Computed values

crystal	space group	case	theory	remark	result
hexagonal delafossite CuYO₂	-	-2.4% biaxial strain parallel to (101̄0)	DFT (r2SCAN)	doubtful	harmonic mean of the directional hole effective masses 3.361 m_e
SnPb₂CdTe₄	P2/m, No. 10	-	DFT (r2SCAN)	-	avg. NN distance at the Cd site (6 neighbors) 3.098 Å
V₂CrLiO₇	C2, No. 5	-	hybrid DFT (HSE06)	-	max abs(m) in Cr atomic spheres 2.40 μ_B
ordered Mg₀.₅Zn₀.₅PbAs₂	I4̄, No. 82	under uniaxial strain of +2.4% in the [100] direction	DFT (r2SCAN)	-	strain energy E_s 2.009 meV atom⁻¹; axial stress under uniaxial loading (tensile positive) 1.003 GPa
Zr₆Sb₂P	P6̄2m, No. 189	-	DFT (r2SCAN)	-	mean Bader basin volume V_Bader of Zr 17.9 Å^3; mean Bader basin volume V_Bader of Sb 31.0 Å^3; mean Bader basin volume V_Bader of P 22.5 Å^3
LaMoN3	Ama2	-	DFT (r2SCAN)	-	number of 2p electrons per nitrogen atom in filled states 3.9; occupied N 2p band center relative to the valence band maximum -2.30 eV
CrTi₂Zr₂N₅	I4/mmm, No. 139	(110)-oriented surface, 8.7 Å thick	DFT (r2SCAN)	-	nearest-neighbor distance averaged over all atoms 2.086 Å; vertical distance between the film's topmost and bottommost nuclei 6.812 Å; shortest nearest-neighbor distance 1.949 Å
Li₃SbS₄	I4̄2m, No. 121	tungsten replacing antimony, 1-in-8 replacement	hybrid DFT (HSE06)	-	calculated widest gap in the density of states around E_F 2.097 eV; calculated HOMO-LUMO energy gap ΔE_HL 1.202 eV; total spin magnetic moment of the cell 1 μ_B; largest local spin magnetic moment μ_spin 0.569 μ_B
W₅Ge₃	I4/mcm, No. 140	-	DFT (r2SCAN)	-	R at λ = 450 nm 54 %; R at λ = 550 nm 51 %; R at λ = 633 nm 56 %; R at λ = 650 nm 56 %
AlIr₂Ti	I4/mmm, No. 139	-	r2SCAN+SOC	-	density of states within about 0.4 eV of the Fermi energy 0.261 states/eV per atom
RhMo₃N	Pm3̄m, No. 221	-	DFT (r2SCAN)	-	second-order elastic constant C11 567 GPa; second-order elastic constant C12 163 GPa; second-order elastic constant C44 118 GPa
ordered SiSe₀.₅S₁.₅	Cm, No. 8	nickel replacing silicon	r2SCAN+rVV10 with HSE06 band edges	-	zero-phonon line energy E_ZPL for capture of a hole by the defect with charge -2 2.69 eV; Franck–Condon shift for hole capture at charge -2 0.27 eV; average vibrational quantum for hole capture by a center of charge -2 35 meV; lower bound on the HR factor for hole capture at charge -2 7.5; classical barrier ΔE_b for non-radiative hole capture in the -2 charge state 5.51 eV; PL band maximum ħω_max for radiative capture of a VBM hole in charge state -2 2.43 eV
VMo4Si3	I4/mcm	-	DFT (r2SCAN)	-	calculated bandgap 0.00 eV
RbLiNpBr6	P-31c	-	r2SCAN+rVV10	-	magnetic moment per atom 0.00 Bohr magnetons per atom
Co2ZrGe2	I4/mmm	-	MACE-MPA-0 (machine-learned potential)	-	E_form -0.49 eV/atom
Pd₃Sc₂Si₅	Ibam, No. 72	-	DFT (r2SCAN)	-	product of resistivity and electron mean free path along the least favourable axis 39.2 ×10⁻¹⁶ Ω m²
RuIn₃K₃O₈	R3̄m, No. 166	-	r2SCAN shifted to the HSE06 gap	-	calculated absorption edge offset above E_g 0.00 eV; photon energy at which the direct absorption coefficient reaches 10 μm⁻¹ 1.91 eV; direct absorption coefficient at 589 nm 2.3 per μm; ideal PCE at 0.5 μm absorber thickness (direct transitions only) 10.6 %
AgVF6	R-3m	-	DFT (r2SCAN)	-	energy offset between the first and second valence bands 0.00 eV
NpU₂Ba₃O₉	P3̄m1, No. 164	-	r2SCAN+U	-	spin splitting between the valence band edges 3.11 eV; fully spin-polarised energy range at the bottom of the conduction band 0.54 eV
C₇H₆ClN₅Zn	P2₁/c, No. 14	-	r2SCAN+rVV10	-	mean Bader effective charge Q_B of Zn 1.23 e; mean Bader effective charge Q_B of C 0.30 e; mean Bader effective charge Q_B of N -0.66 e; mean Bader effective charge Q_B of H 0.10 e; mean Bader effective charge Q_B of Cl -0.68 e
SrBiPaO2	I4mm	-	DFT (r2SCAN)	-	effective mass of conduction electrons within the a–b plane 2.5 m_e; electron effective mass along [001] 3.9 m_e
Bi₂Au₃Cs₃	R3̄m, No. 166	-	r2SCAN+rVV10 shifted to the HSE06 gap	-	calculated absorption edge offset above E_g 0.24 eV; photon energy at which the direct absorption coefficient reaches 10 μm⁻¹ 2.00 eV; direct absorption coefficient at 589 nm 16 per μm; ideal PCE at 0.5 μm absorber thickness (direct transitions only) 22.7 %
CaY4Co4RuC5	P42/m	double counting: fixed, bands: r2scan, kelvin: 600	r2SCAN+DMFT at 600 K with a fixed double counting	-	minimum of the magnetic-ion character at the VBM and at the CBM (DMFT, 0 if gapless or if the gap is set by a wide band) 0.00 %
ZnSrC₂O₆	R3̄, No. 148	+1.5% biaxial strain parallel to (101̄0)	hybrid DFT (HSE06)	-	calculated minimum direct band gap 6.686 eV; strain energy E_s 2.022 meV atom⁻¹; ⟨σ_∥⟩ (tension positive) 1.817 GPa